Ta<sub>7</sub>BiP (tantalum bismuth phosphide) [Pmmn, orthorhombic]; r²SCAN+rVV10; density 14.69 g/cm³; energy above competing phases 74 meV/atom; cohesive energy 7.40 eV/atom; states at Fermi level 0.62 per eV per atom
LaPdCuP<sub>2</sub> (lanthanum palladium copper phosphide) [I-4m2, tetragonal]; r2SCAN; density 7.20 g/cm³